Task: estimate the r2SCAN+SOC result for In3AgLa2 (P3m1) (at p = 3 GPa).
Answer: density of states within about 0.2 eV of the Fermi energy 0.157 states/eV per atom

Q: What does rVV10 give for In5N4 (R-3m) (fixed Sc5N4 cell)?
A: The density of states within about 0.2 eV of the Fermi energy is 0.070 states/eV per atom.

Task: estimate the WC result for tetra-auricupride (CuAu).
Answer: density of states within about 0.2 eV of the Fermi energy 0.278 states/eV per atom and mean Fermi velocity ⟨vF⟩ 9.593 10⁵ m/s

Task: estimate the DFT (PBEsol) result for AlCdNiZr (P-6m2) (fixed ZrNiAuAl cell).
Answer: density of states within about 0.2 eV of the Fermi energy 0.434 states/eV per atom

Q: What does hybrid DFT (HSE06) give for the (110) surface of VMo3 (Fm-3m) (8.7 Å film) (remark: doubtful)?
A: The density of states within about 0.2 eV of the Fermi energy is 0.557 states/eV per atom.

Q: What does DFT (LDA) give for MoSi2-type AlAu2?
A: The density of states within about 0.2 eV of the Fermi energy is 0.239 states/eV per atom and the mean Fermi velocity ⟨vF⟩ is 11.57 10⁵ m/s.

Q: What does LAK give for Rh2MnMg (Fm-3m) (fixed MgTaRh2 cell)?
A: The density of states within about 0.2 eV of the Fermi energy is 0.807 states/eV per atom, the mean Fermi velocity ⟨vF⟩ is 3.681 10⁵ m/s, the spin polarization near the Fermi level is 33.09 % and the maximum atom-resolved spin moment is 4.040 μ_B.

Task: estimate the DFT (PBEsol) result for a (11-20) slab of PtCo3Rh (R3m) (film 5.2 angstroms in thickness).
Answer: density of states within about 0.2 eV of the Fermi energy 1.259 states/eV per atom, spin polarization near the Fermi level -40.68 % and maximum atom-resolved spin moment 1.991 μ_B

Q: What does rSCAN give for NbAgCu4 (F-43m)?
A: The density of states within about 0.2 eV of the Fermi energy is 0.477 states/eV per atom.

Task: estimate the DFT (PBEsol) result for RhNi2Al3 (P-3m1).
Answer: density of states within about 0.2 eV of the Fermi energy 0.554 states/eV per atom, polycrystalline shear modulus in the Voigt-Reuss-Hill approximation 54.39 GPa, modulus of elasticity (Hill average) 148.5 GPa, elastic stiffness coefficient c11 310.7 GPa, elastic stiffness coefficient c12 135.0 GPa and elastic stiffness coefficient c13 103.8 GPa

Task: estimate the MGGAC result for PtSnTe4 (P2/m).
Answer: density of states within about 0.2 eV of the Fermi energy 0.356 states/eV per atom

Q: What does hybrid DFT (HSE06) give for hexagonal SnNi3 (uniaxial strain ε = -1.2% along [1-100])?
A: The density of states within about 0.2 eV of the Fermi energy is 0.317 states/eV per atom, the strain energy per atom is 1.288 meV atom⁻¹ and the σ (uniaxial, tension positive) is -2.780 GPa.